## Pd3(AsO4)2 in P-1
DFT (r2SCAN) results
B/G: 1.81
vl: 3.93 km/s
sound velocity vT (shear mode): 2.22 km/s
mean sound speed: 2.46 km/s
Debye temperature: 303 K
minimal lattice thermal conductivity (k_min): 0.79 W/m·K

## Fe2Pd5Au2 in C2/m
DFT (r2SCAN) results
remark: metallic, and in good metals electrons carry most of the heat
B/G: 3.46
vl: 4.31 km/s
sound velocity vT (shear mode): 1.97 km/s
mean sound speed: 2.22 km/s
Debye temperature: 268 K
minimal lattice thermal conductivity (k_min): 0.75 W/m·K

## Ni6InP in R-3m
DFT (r2SCAN) results
remark: metallic, and in good metals electrons carry most of the heat
B/G: 3.48
vl: 5.32 km/s
sound velocity vT (shear mode): 2.42 km/s
mean sound speed: 2.73 km/s
Debye temperature: 359 K
minimal lattice thermal conductivity (k_min): 1.1 W/m·K

## beta-dirhodium trioxide
DFT (r2SCAN) results
B/G: 2.20
vl: 7.13 km/s
sound velocity vT (shear mode): 3.80 km/s
mean sound speed: 4.24 km/s
Debye temperature: 579 K
minimal lattice thermal conductivity (k_min): 1.7 W/m·K

## YRu2RhGa4 in R-3m
DFT (r2SCAN) results
remark: metallic, and in good metals electrons carry most of the heat
B/G: 2.17
vl: 5.03 km/s
sound velocity vT (shear mode): 2.69 km/s
mean sound speed: 3.00 km/s
Debye temperature: 354 K
minimal lattice thermal conductivity (k_min): 0.91 W/m·K

## La3Rh in Cmcm
DFT (r2SCAN) results
remark: metallic, and in good metals electrons carry most of the heat
B/G: 1.93
vl: 2.64 km/s
sound velocity vT (shear mode): 1.46 km/s
mean sound speed: 1.63 km/s
Debye temperature: 153 K
minimal lattice thermal conductivity (k_min): 0.31 W/m·K

## Sr2BiSb2 in Immm
r2SCAN+rVV10 results
remark: metallic, and in good metals electrons carry most of the heat
B/G: 1.98
vl: 3.38 km/s
sound velocity vT (shear mode): 1.86 km/s
mean sound speed: 2.07 km/s
Debye temperature: 192 K
minimal lattice thermal conductivity (k_min): 0.38 W/m·K

## LaY3 in P63/mmc
DFT (r2SCAN) results
remark: metallic, and in good metals electrons carry most of the heat
B/G: 1.53
vl: 3.75 km/s
sound velocity vT (shear mode): 2.21 km/s
mean sound speed: 2.45 km/s
Debye temperature: 222 K
minimal lattice thermal conductivity (k_min): 0.42 W/m·K

## Cu2InGaSe4 in I-4
DFT (r2SCAN) results
B/G: 2.40
vl: 4.25 km/s
sound velocity vT (shear mode): 2.20 km/s
mean sound speed: 2.46 km/s
Debye temperature: 257 K
minimal lattice thermal conductivity (k_min): 0.59 W/m·K

## Sr2Rh4ZnGe3 in P-4m2
DFT (r2SCAN) results
remark: metallic, and in good metals electrons carry most of the heat
B/G: 2.60
vl: 4.77 km/s
sound velocity vT (shear mode): 2.41 km/s
mean sound speed: 2.70 km/s
Debye temperature: 303 K
minimal lattice thermal conductivity (k_min): 0.76 W/m·K

## Ba2SrSnSe4 in P2/m
r2SCAN+rVV10 results
B/G: 1.81
vl: 3.92 km/s
sound velocity vT (shear mode): 2.21 km/s
mean sound speed: 2.46 km/s
Debye temperature: 229 K
minimal lattice thermal conductivity (k_min): 0.46 W/m·K

## TiAuGa2 in P4/mmm
DFT (r2SCAN) results
remark: metallic, and in good metals electrons carry most of the heat
B/G: 2.57
vl: 4.46 km/s
sound velocity vT (shear mode): 2.25 km/s
mean sound speed: 2.53 km/s
Debye temperature: 299 K
minimal lattice thermal conductivity (k_min): 0.79 W/m·K

## TaZn8 in I4/mmm
DFT (r2SCAN) results
remark: metallic, and in good metals electrons carry most of the heat
B/G: 2.35
vl: 4.45 km/s
sound velocity vT (shear mode): 2.32 km/s
mean sound speed: 2.59 km/s
Debye temperature: 317 K
minimal lattice thermal conductivity (k_min): 0.85 W/m·K

## Sc3FeAl3Si2 in P-62m
DFT (r2SCAN) results
remark: metallic, and in good metals electrons carry most of the heat
B/G: 1.24
vl: 7.84 km/s
sound velocity vT (shear mode): 4.89 km/s
mean sound speed: 5.39 km/s
Debye temperature: 628 K
minimal lattice thermal conductivity (k_min): 1.5 W/m·K

## CaEr2S4 in Pnma
DFT (r2SCAN) results
B/G: 1.95
vl: 4.78 km/s
sound velocity vT (shear mode): 2.64 km/s
mean sound speed: 2.94 km/s
Debye temperature: 307 K
minimal lattice thermal conductivity (k_min): 0.69 W/m·K

## Zr6CoPd in I4/mmm
DFT (r2SCAN) results
remark: metallic, and in good metals electrons carry most of the heat
B/G: 2.31
vl: 4.88 km/s
sound velocity vT (shear mode): 2.56 km/s
mean sound speed: 2.86 km/s
Debye temperature: 312 K
minimal lattice thermal conductivity (k_min): 0.75 W/m·K

## LaHf2F11 in Ibam
DFT (r2SCAN) results
B/G: 1.92
vl: 5.25 km/s
sound velocity vT (shear mode): 2.91 km/s
mean sound speed: 3.24 km/s
Debye temperature: 386 K
minimal lattice thermal conductivity (k_min): 0.99 W/m·K

## C5H7ClNO4PZn in P21/c
r2SCAN+rVV10 results
B/G: 2.52
vl: 3.94 km/s
sound velocity vT (shear mode): 2.01 km/s
mean sound speed: 2.25 km/s
Debye temperature: 304 K
minimal lattice thermal conductivity (k_min): 0.91 W/m·K

## Ca2Pd4Ga3Si in P-4m2
DFT (r2SCAN) results
remark: metallic, and in good metals electrons carry most of the heat
B/G: 5.24
vl: 4.13 km/s
sound velocity vT (shear mode): 1.61 km/s
mean sound speed: 1.83 km/s
Debye temperature: 206 K
minimal lattice thermal conductivity (k_min): 0.59 W/m·K

## Ti2PtAu in P4/mmm
DFT (r2SCAN) results
remark: metallic, and in good metals electrons carry most of the heat
B/G: 2.34
vl: 4.69 km/s
sound velocity vT (shear mode): 2.45 km/s
mean sound speed: 2.74 km/s
Debye temperature: 323 K
minimal lattice thermal conductivity (k_min): 0.84 W/m·K

## KCa(NH2)3 in P21/c
DFT (r2SCAN) results
B/G: 1.73
vl: 4.29 km/s
sound velocity vT (shear mode): 2.45 km/s
mean sound speed: 2.72 km/s
Debye temperature: 365 K
minimal lattice thermal conductivity (k_min): 1.0 W/m·K

## Tl in Im-3m
DFT (r2SCAN) results
remark: metallic, and in good metals electrons carry most of the heat
B/G: 4.81
vl: 1.91 km/s
sound velocity vT (shear mode): 0.77 km/s
mean sound speed: 0.87 km/s
Debye temperature: 84 K
minimal lattice thermal conductivity (k_min): 0.20 W/m·K
experimental value: Tl (P63/mmc): longitudinal speed of sound 1630 m/s, or 1.63 km/s (293 K), transverse speed of sound 480 m/s, Debye temperature 96 K (298 K, calorimetric, room temperature fit)

## BaPdZn in P63/mmc
DFT (r2SCAN) results
remark: metallic, and in good metals electrons carry most of the heat
B/G: 2.74
vl: 3.32 km/s
sound velocity vT (shear mode): 1.64 km/s
mean sound speed: 1.85 km/s
Debye temperature: 184 K
minimal lattice thermal conductivity (k_min): 0.41 W/m·K

## C9H14Br2N4 in P21/m
r2SCAN+rVV10 results
B/G: 2.17
vl: 3.38 km/s
sound velocity vT (shear mode): 1.81 km/s
mean sound speed: 2.02 km/s
Debye temperature: 276 K
minimal lattice thermal conductivity (k_min): 0.82 W/m·K

## Zr6RhSe2 in P-62m
DFT (r2SCAN) results
remark: metallic, and in good metals electrons carry most of the heat
B/G: 2.00
vl: 5.35 km/s
sound velocity vT (shear mode): 2.93 km/s
mean sound speed: 3.27 km/s
Debye temperature: 359 K
minimal lattice thermal conductivity (k_min): 0.85 W/m·K

## Hf2Se3S in Pmn21
r2SCAN+rVV10 results
B/G: 1.60
vl: 3.02 km/s
sound velocity vT (shear mode): 1.76 km/s
mean sound speed: 1.96 km/s
Debye temperature: 200 K
minimal lattice thermal conductivity (k_min): 0.43 W/m·K

## Cs2La2CeSe6 in C2/m
r2SCAN+rVV10 results
B/G: 1.87
vl: 3.23 km/s
sound velocity vT (shear mode): 1.81 km/s
mean sound speed: 2.01 km/s
Debye temperature: 179 K
minimal lattice thermal conductivity (k_min): 0.34 W/m·K

## Ti8MnAl2 in Immm
DFT (r2SCAN) results
remark: metallic, and in good metals electrons carry most of the heat
B/G: 1.73
vl: 6.61 km/s
sound velocity vT (shear mode): 3.77 km/s
mean sound speed: 4.19 km/s
Debye temperature: 491 K
minimal lattice thermal conductivity (k_min): 1.2 W/m·K

## SrAu2Sn in P63/mmc
DFT (r2SCAN) results
remark: metallic, and in good metals electrons carry most of the heat
B/G: 2.45
vl: 2.86 km/s
sound velocity vT (shear mode): 1.47 km/s
mean sound speed: 1.64 km/s
Debye temperature: 167 K
minimal lattice thermal conductivity (k_min): 0.37 W/m·K

## YSc6Te8 in Fm-3m
r2SCAN+rVV10 results
remark: metallic, and in good metals electrons carry most of the heat
B/G: 1.61
vl: 4.43 km/s
sound velocity vT (shear mode): 2.58 km/s
mean sound speed: 2.87 km/s
Debye temperature: 285 K
minimal lattice thermal conductivity (k_min): 0.60 W/m·K

## Ag3VSe2S2 in Cmm2
r2SCAN+rVV10 results
B/G: 3.01
vl: 2.83 km/s
sound velocity vT (shear mode): 1.36 km/s
mean sound speed: 1.53 km/s
Debye temperature: 152 K
minimal lattice thermal conductivity (k_min): 0.34 W/m·K

## Ba3Ni2Zn4 in C2/m
DFT (r2SCAN) results
remark: metallic, and in good metals electrons carry most of the heat
B/G: 3.24
vl: 2.98 km/s
sound velocity vT (shear mode): 1.39 km/s
mean sound speed: 1.57 km/s
Debye temperature: 159 K
minimal lattice thermal conductivity (k_min): 0.37 W/m·K